DFT results

crystal	symmetry	functional	theoretical least direct gap [eV]
InBa3S4Br	P-43m	HSE	3.94
PbCsCl3	P63mc	HSE	4.53
HgBeBa4As4	C2/m	HSE	0.89
Rb2SiSb2	Ibam	HSE	1.38